cubic ZrCoP in F-43m; GGA-PBEsol; static ε_r: 26.3
C11b TaNi2, -1% uniaxial strain along [110]; GGA-PBE; electronic DOS in a window of about ±0.2 eV centered on the Fermi energy: 0.440 states/eV per atom; average Fermi velocity: 4.181 10⁵ m/s